Within r2SCAN+rVV10, C<sub>17</sub>H<sub>19</sub>NO<sub>2</sub>S [Cc] is found to have an energy above hull (E<sub>hull</sub>) of 142 meV/atom, a cohesive energy of 4.89 eV per atom and a crystal density of 1.36 g/cm³.
InAuGeS<sub>3</sub> [Cmcm] was studied in DFT (r2SCAN), where its energy above hull (E<sub>hull</sub>) equals 81 meV/atom, its cohesive energy equals 3.48 eV per atom, its crystal density equals 6.16 g/cm³ and its energy of formation including the spin-orbit interaction equals -0.384 eV per atom.
In experiments on ZrS2 (P-3m1), the cohesive energy is 5.98 eV per atom (heats of formation) and the density is 3.82 g/cm³ (hexagonal, 298 K). Within r2SCAN+rVV10, 1T-ZrS<sub>2</sub> is found to have an energy above hull (E<sub>hull</sub>) of 0.0 meV/atom, a cohesive energy of 5.84 eV per atom and a crystal density of 3.76 g/cm³.
Within r2SCAN+rVV10, Au<sub>3</sub>CuTe<sub>2</sub> [R-3m] is found to have an energy above hull (E<sub>hull</sub>) of 88 meV/atom, a cohesive energy of 3.41 eV per atom, a crystal density of 9.38 g/cm³ and an energy of formation including the spin-orbit interaction of 0.040 eV per atom.